DFT-HSE06 run on Sn3AsO4F3 [R3], with the lattice vectors of Sn3PO4F3 finished: computed band gap = 4.47 eV
mBEEF run on GaAl2Pt9 [P-3m1] finished: atomic volume = 14.2 A^3/atom
DFT-r2SCAN run on La2IrPdAu [P4/nmm] (remark: metallic, and in good metals electrons carry most of the heat) finished: Pugh ratio (K/G) = 2.89, speed of sound (longitudinal) = 3.48 km s⁻¹, transverse wave speed c_T = 1.70 km s⁻¹, mean sound velocity v_m = 1.90 km s⁻¹, Debye characteristic temperature = 196 K, theoretical minimum κ_L = 0.46 W m-1 K-1
DFT-r2SCAN run on Co2TmGe2 [I4/mmm] finished: atomic volume = 15.3 A^3/atom
BSE on r2SCAN run on RbH3P2O6 [P-1] finished: P K-edge linear dichroism = 1.20 Mb, E_CBM − E_peak for the first P K-edge XANES peak (BSE) = 2.8 eV
DFT-r2SCAN run on In2Pt9V [P4/mmm] finished: elastic constant C11 = 314 GPa, elastic constant C12 = 191 GPa, elastic constant C13 = 188 GPa, elastic constant C33 = 306 GPa, elastic constant C44 = 90.5 GPa, elastic constant C66 = 99.3 GPa
DFT-r2SCAN run on PtCeGe [Pmmn] finished: computed band gap = 0.00 eV
r2SCAN and HSE06 run on wurtzite MnSe finished: highest polar longitudinal optical phonon frequency = 259 cm^-1
DFT-r2SCAN run on Co2CaSi3 [Cmcm] finished: mean formation energy of a set of vacancies = 1.26 eV
MACE-MPA-0 (machine-learned potential) run on MnMo2W [F-43m] finished: frequency of the lowest Γ-point optical mode (negative values denote imaginary frequencies) = 164.8 cm^-1
r2SCAN+rVV10 shifted to the HSE06 gap run on C4H8BF4LiO [P21/c] finished: refractive index in the long-wavelength limit = 1.45, electronic part of the relative permittivity (ε_el) = 2.10, refractive index n (λ = 589 nm) = 1.46, double refraction at long wavelengths = 0.019, double refraction for 589 nm light = 0.020, V-number = 91
r2SCAN+U run on MnLi4F7 [P-1] finished: m_e* (2° from [101]) = 6.2 m_0, m_e* (19° from [10−1]) = 10 m_0